α-germanium, O–In defect pair (O_i–In_Ge) by HSE (remark: shallow levels aren't counted) → only stable charge state -1 e